Simulation summary

r2SCAN predicts that Mg2Si [Pnma] (at 12 GPa) has a longest distance from Si to its first shell of neighbours of 2.899 Å and a change in volume of -13.80 %.